compound, symmetry, functional, result
KCl2, "C2/m, no. 12", PET-OMAD-S (machine-learned potential), unit cell volume 372.4 Å³; number of atoms in the cell 12
Cu2Bi2ZrO4SeS, "Cmcm, no. 63", r2SCAN meta-GGA, unit cell volume 661.0 Å³; number of atoms in the cell 44
EuB2O3F2, P21, r2SCAN meta-GGA, unit cell volume (Z = 2) 187.2 Å³
HfTiPtS6, "Cm, no. 8", rVV10, unit cell volume 373.3 Å³; number of atoms in the cell 18
Zr5TaRu8AlGa, P2/m, r2SCAN meta-GGA, unit cell volume 258.4 Å³; number of formula units Z 1
ZnMoN2, P63/mmc, DFT (PBEsol), unit cell volume 77.17 Å³; number of formula units Z 2; volume per atom 9.646 Å³
Co2NiSn, "P4/mmm, no. 123", SevenNet-0 (machine-learned potential), unit cell volume 51.94 Å³; number of atoms in the cell 4
Ca4As7P, Cm, DFT (PBEsol), unit cell volume 519.6 Å³; number of formula units Z 2; volume per atom 21.65 Å³
rock-salt BaTe, "Fm-3m, no. 225", MACE-MPA-0+D3(BJ) (machine-learned potential), unit cell volume (8 atoms) 341.9 Å³; volume per atom 42.74 Å³
ZrWGe2, "P-6m2, no. 187", DFT-LDA, unit cell volume 70.87 Å³; number of formula units Z 1; volume per atom 17.72 Å³
CuPt, "Pmma, no. 51", MACE-MPA-0 (machine-learned potential), unit cell volume 55.37 Å³; number of formula units Z 2
CsFeSbCl6, "C2, no. 5", r2SCAN+U+rVV10, unit cell volume 594.7 Å³; number of atoms in the cell 18; volume per atom 33.04 Å³